crystal & space group & method & result \\
\hline
zircon-type erbium orthovanadate & - & rVV10 & volume of the conventional unit cell (Z = 4) 321.4 Å³; volume per atom 13.39 Å³ \\
CaIn$_2$TiO$_6$ & Pc & r²SCAN & volume of the conventional unit cell (Z = 8) 964.0 Å³ \\
LaPtGe$_3$ & I4mm & PBEsol & volume of the conventional unit cell (10 atoms) 198.6 Å³ \\
TaZr$_2$C$_2$N & P3m1 & PET-OMAD-S (machine-learned potential) & volume of the conventional unit cell 70.94 Å³; number of atoms in the cell 6 \\
W3Cr & Fm-3m & revTPSS & volume of the conventional unit cell 231.8 Å³; number of formula units Z 4 \\
ZrCuSiAs-type LaMnAsO & P4/nmm & r²SCAN & volume of the conventional unit cell (8 atoms) 153.9 Å³ \\
Sn6SiO8 & P63mc & PBEsol & volume of the conventional unit cell 538.4 Å³; number of formula units Z 2; volume per atom 17.95 Å³ \\
Cd$_2$Hg$_2$Se$_3$Te & Pm & Stillinger-Weber (force field) & volume of the conventional unit cell 234.0 Å³; number of formula units Z 1; volume per atom 29.26 Å³ \\
Sr$_2$Ag$_2$AsPO$_8$ & Amm2 & mBEEF & volume of the conventional unit cell (28 atoms) 422.9 Å³ \\
C$_4$H$_{10}$Cl$_2$S$_2$Zn & P2$_1$/c & r²SCAN+rVV10 & volume of the conventional unit cell (76 atoms) 916.6 Å³ \\
CoInCu & P3m1 & optB88-vdW & volume of the conventional unit cell (3 atoms) 46.52 Å³; volume per atom 15.51 Å³ \\
In$_2$GaP$_2$As & Cm & HSE06 & volume of the conventional unit cell 295.3 Å³; number of atoms in the cell 12; volume per atom 24.61 Å³ \\
HfNb$_3$S$_6$ & R-3 & HSE06 & volume of the conventional unit cell (hexagonal axes) 1268 Å³; number of atoms in the cell 60 \\
rhombohedral antimony & - & vdW-DF-C09 & volume of the conventional unit cell (hexagonal axes) 183.2 Å³; number of atoms in the cell 6; volume per atom 30.53 Å³ \\
AgBi$_2$Se$_3$Cl & P2$_1$/m & r²SCAN+rVV10 & volume of the conventional unit cell (14 atoms) 356.0 Å³ \\
Mg8Pt2Bi3 & Cmmm & PBEsol & volume of the conventional unit cell (26 atoms) 608.6 Å³ \\
Sc$_2$IrRhPt$_2$Zn$_2$ & P-4m2 & PBEsol & volume of the conventional unit cell 119.4 Å³; number of atoms in the cell 8 \\
Ga2AlAs3 & I-4m2 & PET-OMAD-S+D3(BJ) (machine-learned potential) & volume of the conventional unit cell 265.2 Å³; number of atoms in the cell 12; volume per atom 22.10 Å³ \\
YZrIn & P6$_3$/mmc & PBEsol & volume of the conventional unit cell 145.5 Å³; number of formula units Z 2; volume per atom 24.26 Å³ \\
D022 titanium trialuminide & - & LDA & volume of the conventional unit cell (8 atoms) 121.2 Å³ \\
SbTeI & C2/m & OFR2 & volume of the conventional unit cell (12 atoms) 422.0 Å³ \\
ZrMo$_2$O$_6$ & P2$_1$/c & r²SCAN & volume of the conventional unit cell 822.2 Å³; number of atoms in the cell 72 \\
Rb$_3$Lu$_3$Te$_2$S$_4$ & R-3m & r²SCAN+rVV10 & volume of the conventional unit cell (hexagonal axes, 36 atoms) 1031 Å³ \\
Ni$_2$Ga$_2$Sn & P-3m1 & r²SCAN-L & volume of the conventional unit cell (Z = 1) 77.18 Å³; volume per atom 15.44 Å³ \\
FeNiCu$_3$Al$_5$ & Cm & PBE & volume of the conventional unit cell 285.2 Å³; number of formula units Z 2; volume per atom 14.26 Å³ \\
indium niobate & F-43m & SevenNet-0 (machine-learned potential) & volume of the conventional unit cell (24 atoms) 735.3 Å³ \\
YRhH$_6$ & R-3m & PBEsol & volume of the conventional unit cell (hexagonal axes) 188.8 Å³; number of formula units Z 3 \\
marcasite iron disulfide & Pnnm & PET-OMAD-S (machine-learned potential) & volume of the conventional unit cell 77.98 Å³; number of atoms in the cell 6 \\
Cs$_4$In$_4$As$_3$P & P1 & r²SCAN & volume of the conventional unit cell 424.1 Å³; number of atoms in the cell 12; volume per atom 35.34 Å³ \\
ZrCu$_2$Sn & P6$_3$/mmc & PET-OMat-S (machine-learned potential) & volume of the conventional unit cell 137.1 Å³; number of formula units Z 2 \\
InNbB$_2$O$_6$ & Pmn2$_1$ & r²SCAN & volume of the conventional unit cell (Z = 2) 282.2 Å³ \\
AgMn$_2$InTe$_4$ & I-42m & HSE06 & volume of the conventional unit cell 532.2 Å³; number of atoms in the cell 16; volume per atom 33.26 Å³ \\